Sc10C3Bi4 in I4/mmm was studied in DFT-r2SCAN (remark: metallic, and in good metals electrons carry most of the heat), where its B/G equals 1.64, its longitudinal sound velocity v_L equals 4.96 km/s, its shear-wave speed c_s equals 2.88 km/s, its average elastic wave velocity v_m equals 3.19 km/s, its characteristic Debye temperature Θ equals 349 K and its lower limit of lattice thermal conductivity equals 0.80 W/mK.